{"formula": "Al6Pd5Ni", "sg": "Immm, no. 71", "xc": "GGA-PBEsol", "cell volume (24 atoms) [Å³]": 329.1, "volume per atom [Å³]": 13.71}
{"formula": "Li2SiF6", "sg": "P-31m, no. 162", "xc": "SevenNet-0 (machine-learned potential)", "cell volume V [Å³]": 84.80, "number of atoms in the cell": 9}
{"formula": "Li3SbS4", "sg": "I-42m, no. 121", "xc": "BLYP", "unit-cell volume [Å³]": 379.6, "number of atoms in the cell": 16}
{"formula": "gamma-MoC", "xc": "HSE", "cell volume (2 atoms) [Å³]": 20.24}
{"formula": "Zn4SSe2Te", "sg": "C2/m", "xc": "r²SCAN", "conventional cell volume (16 atoms) [Å³]": 314.0, "volume per atom [Å³]": 19.62}
{"formula": "Mg2ZnS3", "sg": "P-3m1, no. 164", "xc": "PET-MAD-S 1.6 (machine-learned potential)", "volume of the conventional unit cell [Å³]": 103.2, "number of formula units Z": 1}
{"formula": "InSbSe2Te", "sg": "R3m, no. 160", "xc": "PBEsol+D3(BJ)", "volume of the conventional unit cell (hexagonal axes) [Å³]": 385.6, "number of atoms in the cell": 15}
{"formula": "Al8BC5", "sg": "R-3m, no. 166", "xc": "GGA-PBEsol", "unit cell volume (hexagonal axes) [Å³]": 496.1, "number of atoms in the cell": 42, "volume per atom [Å³]": 11.81}